Simulation summary

At the r²SCAN level, Ce$_{2}$BeSiC (P2$_{1}$/m, #11) shows a formation energy of -0.50 eV per atom.
According to r²SCAN, Rb$_{7}$Au$_{3}$O$_{2}$ (I4/mmm, #139) has a formation energy of -0.68 eV per atom.
According to r²SCAN, tetragonal TlEuMo2O8 (P4/nnc) has a magnetic moment of 0.50 μB per atom.
According to HSE06, Si diffusing interstitially in tungsten(IV) selenide (WSe$_{2}$) (bulk 2H, net charge 0) (remark: this method missed its lab check) has a migration barrier (within the (0 0 1) plane) of 1.68 eV.
At the r²SCAN+rVV10 level, monoclinic Rb3Ba2USe6 (C2/m) shows a nearest neighbours (U–Se) of 2.79 Å, a nearest neighbours (Ba–Se) of 3.25 Å and a nearest neighbours (Rb–Se) of 3.38 Å.
According to r²SCAN, Ag$_{4}$Zn$_{4}$In (I4/mmm, #139) has an electrons per atom (filled shells, In 5p) of 3.2 and a band centre from the Fermi level (filled shells, In 5p) of -3.77 eV.
According to r²SCAN, Mg$_{4}$HfAg$_{5}$ (P4/mmm, #123) has a site moments (Hf) of 0.37 μB.
According to SevenNet-0 (machine-learned potential), Mg$_{7}$S$_{3}$Te$_{4}$ (R3m, #160) has an elastic constant C44 of 12.79 GPa, a Poisson's ratio (Hill average) of 0.333, a longitudinal speed of sound in a polycrystal of 4.347 km/s, a transverse speed of sound in a polycrystal of 2.175 km/s and an elastic Debye temperature of 235.9 K.
At the HSE06 level, MgCN2 (P63/mmc) shows a calculated band gap of 4.97 eV.
At the r²SCAN level, Mg$_{2}$ZnO$_{3}$ (Cmc2$_{1}$, #36) (at 600 K) shows a cubic forces at classical thermal displacements percent of harmonic of 27, a four phonon percent of heat carrying phonons scattering of 10 and a tunnelling percent of conductivity of 3.
At the r²SCAN level, Se incorporated on the S sublattice (Se$_{S}$) (site 1 of 4) in Bi$_{3}$InS$_{6}$ (Cmc2$_{1}$, #36) (1 in 24) shows a lattice constant a of 11.15 Å, a lattice constant b of 13.86 Å, a lattice constant c of 6.713 Å, a mean distance from the doped site to its nearest neighbour of 2.540 Å and a change in volume per atom of 1.173 %.
According to r²SCAN, LaRh$_{4}$Bi (F-43m, #216) has an electrons per atom (filled shells, Bi 6s) of 1.7, a band centre from the Fermi level (filled shells, Bi 6s) of -11.32 eV, an electrons per atom (filled shells, Bi 6p) of 2.9 and a band centre from the Fermi level (filled shells, Bi 6p) of -4.14 eV.